YFCl2 in P63/mmc, on the lattice of YFBr2
functional: rVV10
calculated smallest direct gap: 4.364 eV

epsilon1-copper germanide, T = 300 K
functional: r²SCAN
median mean free path (MFP) of heat-conducting phonons: 6.3 nm
median speed of heat-carrying phonons: 2.0 km s⁻¹
median heat-carrier lifetime: 2.9 ps